First-principles data

delafossite CuAlO2 (R-3m) was studied in DFT (PBEsol), where its cell volume V (hexagonal axes, Z = 3) equals 118.9 Å³ and its volume per atom equals 9.905 Å³.
YInB2N4 (P2/m) was studied in PET-MAD-S 1.6 (machine-learned potential), where its cell volume (8 atoms) equals 106.3 Å³.
Within r²SCAN+rVV10, MgCdGe2As4 (I-4) is found to have a unit cell volume (16 atoms) of 394.4 Å³ and a volume per atom of 24.65 Å³.
Ga2B4As3Sb3 (P3m1) was studied in PET-MAD-S 1.6 (machine-learned potential), where its unit-cell volume equals 225.7 Å³ and its number of atoms in the cell equals 12.
Within DFT-LDA, CuCrS2 (R3m) is found to have a volume of the unit cell (hexagonal axes, 12 atoms) of 183.0 Å³.
Within r2SCAN meta-GGA, Mg2Pd2Si3 (C2/m) is found to have a conventional cell volume (14 atoms) of 222.2 Å³ and a volume per atom of 15.87 Å³.
BaCr5Se8 (C2/m) was studied in r2SCAN meta-GGA, where its unit cell volume equals 607.3 Å³ and its number of atoms in the cell equals 28.
Within DFT (PBEsol), Be2Zn2STe3 (Pmm2) is found to have a conventional cell volume of 181.2 Å³, a number of formula units Z of 1 and a volume per atom of 22.65 Å³.
BeHg3S4 (P-43m) was studied in HSE06 hybrid DFT, where its conventional cell volume (8 atoms) equals 179.9 Å³.
Within r2SCAN meta-GGA, ThHf2Co9 (R-3m) is found to have a unit cell volume (hexagonal axes, 36 atoms) of 497.2 Å³ and a volume per atom of 13.81 Å³.
Within DFT (PBEsol), MgZr2Ge (P4/mmm) is found to have a cell volume V of 76.56 Å³, a number of atoms in the cell of 4 and a volume per atom of 19.14 Å³.
Li4ZrNbTe2O12 (P1) was studied in r2SCAN meta-GGA, where its cell volume V equals 214.2 Å³ and its number of atoms in the cell equals 20.
Within r²SCAN+rVV10, Pb3GeS4 (Pmn21) is found to have a unit cell volume (Z = 2) of 406.2 Å³.
PtCu2Al (F-43m) was studied in DFT-LDA, where its volume of the unit cell equals 202.4 Å³ and its number of formula units Z equals 4.
Within r2SCAN meta-GGA, CrRh4AuGa2 (P4/mmm) is found to have a unit cell volume of 112.8 Å³ and a number of formula units Z of 1.
Within r²SCAN+D3(BJ), TaNb3Se2 (P4mm) is found to have a conventional cell volume (6 atoms) of 112.4 Å³.
Within r2SCAN meta-GGA, CuAg6Au5 (Immm) is found to have a cell volume (Z = 2) of 406.3 Å³ and a volume per atom of 16.93 Å³.
Rb6(O2)Br4 (C2/c) was studied in r²SCAN+rVV10, where its conventional cell volume equals 1620 Å³ and its number of atoms in the cell equals 48.
Within r2SCAN meta-GGA, NaBa3Nd3Si6O20 (Ama2) is found to have a volume of the unit cell (132 atoms) of 2018 Å³.
Mg2SSe (P3m1) was studied in PET-OMat-S (machine-learned potential), where its unit cell volume (4 atoms) equals 99.84 Å³ and its volume per atom equals 24.96 Å³.
CoSb2O3Br2 (P-1) was studied in r²SCAN+U+rVV10, where its volume of the conventional unit cell (Z = 2) equals 324.3 Å³.
Within HSE06 hybrid DFT, Ru2Ge3 (P-4c2) is found to have a unit cell volume of 300.6 Å³ and a number of formula units Z of 4.
Within DFT (PBEsol), VAu (P4/nmm) is found to have a unit cell volume of 60.16 Å³ and a number of atoms in the cell of 4.
Nb2Te3 (C2/m) was studied in PET-OMAD-S (machine-learned potential), where its cell volume equals 475.6 Å³ and its number of formula units Z equals 4.